Calculated properties

Within r2SCAN, Sr₂BaSb₂ (space group P-3m1, trigonal) is found to have a unit cell volume (5 atoms) of 214.8 Å³ and a volume per atom of 42.95 Å³.
Within PET-OMat-S (machine-learned potential), Sc₄Si₃ (space group I-43d, cubic) is found to have a unit cell volume (Z = 4) of 548.6 Å³.
Within r2SCAN+rVV10, InOCl (space group Pmmn, orthorhombic) is found to have a unit cell volume (Z = 2) of 116.0 Å³.
Within r2SCAN, Zn₇CaO₈ (space group P3m1, trigonal) is found to have a unit cell volume (Z = 1) of 198.1 Å³ and a volume per atom of 12.38 Å³.
Within PBEsol, Mo₃Ti (space group P4/mmm, tetragonal) is found to have a unit cell volume of 60.99 Å³, a number of formula units Z of 1 and a volume per atom of 15.25 Å³.
Ta₅ZrC₆ (space group C2/m, monoclinic) was studied in MACE-MPA-0 (machine-learned potential), where its unit cell volume (Z = 2) equals 274.4 Å³.
AlPd (space group P2₁3, cubic) was studied in PBE, where its unit cell volume (Z = 4) equals 118.0 Å³.
Within HSE06, YbNi4Zn (space group F-43m) (remark: doubtful) is found to have a unit cell volume of 329.5 Å³ and a number of formula units Z of 4.